First-principles data

Formula  Symmetry  Method  Mean Bader charge on carbon atoms [e]  Mean Bader charge on hydrogen atoms [e]  Mean Bader charge on nitrogen atoms [e]  Mean Bader charge on iodine atoms [e]
C3H10NI  No. 11  r2SCAN+rVV10  0.23  0.11  -1.09  -0.71